Ho6WO12 in R-3 by r2SCAN+rVV10 (remark: 4f moments left out) => magnetic moment 0.00 μB per formula unit
hexagonal GeLiZn in P-6m2, hexagonal by DFT-PBE => net magnetic moment 0.00 μB/formula unit
Zr2VN3 in C2/m by r2SCAN+rVV10 (remark: another spin order may be lower) => magnetic moment 2.13 μB/formula unit
triclinic MnNbO4 in P-1, triclinic by DFT-r2SCAN => net magnetic moment 0.00 μB/formula unit
trigonal magnesium antimonate (MgSb2O6) in P-31m, trigonal by r2SCAN+rVV10 => total spin moment 0.00 μB/formula unit
cubic Ba8S7 in Fm-3m, cubic by DFT-HSE06 => total magnetic moment per formula unit 0.00 μB
monoclinic Cl6CsMgNi in C2, monoclinic by r2SCAN+U+rVV10 => magnetic moment 0.00 μB per formula unit
VCl2 in C2/m by PBE+D3(BJ) => M_tot 0.00 μB per formula unit
BaBe(AsO4)F in Cc by r2SCAN+rVV10 => total spin moment 0.00 μB per formula unit
MnCoP in Pnma by DFT-PBE => magnetic moment 2.98 μB per formula unit
tetragonal CoFe6Mn3Ni6 in I4mm, tetragonal by DFT-r2SCAN (remark: another spin order may be lower) => total magnetic moment per formula unit 33.48 μB
α-thorium disilicide by r2SCAN+rVV10 => total magnetic moment 0.00 μB per formula unit
WFe2ScN in P4/mmm by DFT-r2SCAN => M_tot per f.u. 0.00 μ_B
KTl2PdCl5 in P4/mmm by r2SCAN+rVV10 => magnetic moment 0.00 μB/formula unit
orthorhombic Nb2O5Si in Fdd2, orthorhombic by DFT-r2SCAN => magnetic moment 0.00 μB per formula unit
FeTa2Ga2 in P4/mbm by DFT (LDA) (remark: another spin order may be lower) => magnetic moment 1.82 μB/formula unit
In32GeP31 in P-43m by r2SCAN+rVV10 => total magnetic moment 0.00 μB per formula unit
hexagonal Au2MgSi2Ti in P-6m2, hexagonal by DFT-HSE06 => magnetic moment 0.05 μB/formula unit
monoclinic F7FeZr in P2_1/c, monoclinic by r2SCAN+U+rVV10 => magnetic moment 0.00 μB/formula unit
B1 terbium monoarsenide by SCAN (remark: other calculations of this phase find no net moment) => magnetic moment 6.00 μB per formula unit
Ge2TeS3 in Cmm2 by r2SCAN+rVV10 => total spin moment per formula unit 0.00 μB
CsAu2Cd2 in I4/mmm by r2SCAN+rVV10 => total magnetic moment 0.00 μB per formula unit
monoclinic B6O12U in P2_1/c, monoclinic by DFT-r2SCAN => magnetic moment 0.00 μB per formula unit
monoclinic Br5MnNaPb in C2/c, monoclinic by r2SCAN+U+rVV10 => magnetic moment 0.00 μB/formula unit
Cs3Cr2F12 in R3m by r2SCAN+U (remark: the magnetic order is undecided) => magnetic moment 3.00 μB/formula unit
SrCa2Ni9 in R-3m by DFT-r2SCAN => net magnetic moment 2.84 μB/formula unit
tetragonal CrCu2Pt9 in P4/mmm, tetragonal by DFT-HSE06 (remark: another spin order may be lower) => M_tot 4.44 μB per formula unit
orthorhombic O7TaY3 in C222_1, orthorhombic by DFT-r2SCAN => M_tot per f.u. 0.00 μ_B
Ba2AgScO4 in P4/mmm by DFT-r2SCAN => M_tot per f.u. 0.00 μ_B
monoclinic O3Zr in P2_1/m, monoclinic by DFT-r2SCAN => magnetic moment 0.00 μB per formula unit
hexagonal LiPSr in P6_3/mmc, hexagonal by DFT-HSE06 => magnetic moment 0.00 μB/formula unit
Nd3AcCu4O12 in Im-3 by DFT-r2SCAN (remark: 4f moments left out) => total magnetic moment 0.00 μB/formula unit